compound, symmetry, method, result
cubic SmAg₂In, Fm-3m, r²SCAN, spectral reflectance R(λ) at 450 nm 47 %; spectral reflectance R(λ) at 550 nm 58 %; spectral reflectance R(λ) at 633 nm 54 %; spectral reflectance R(λ) at 650 nm 53 %
Mn2Si, I4/mmm, r²SCAN, max. atomic-sphere spin moment ms 2.70 Bohr magnetons